r2SCAN predicts that Ba₃Sr₈Ca₃ (space group C2/m) has a density of 2.59 g/cm³. PBEsol predicts that Zr₃PtPdNiAl₃ (space group P6̄2m) has a volume of 16.8 Å³ per atom.